| compound | case | functional | cubic forces at classical thermal displacements percent of harmonic | four phonon percent of heat carrying phonons scattering | tunnelling percent of conductivity |
|---|---|---|---|---|---|
| double half-Heusler Ti2Ni2InSb | T = 600 K | DFT (r2SCAN) | 20 | 7 | 5 |